Computed values

r2SCAN+rVV10 run on monoclinic Cl₂PtTe [P2₁/m] finished: volume of the unit cell = 202.2 Å³, number of formula units Z = 2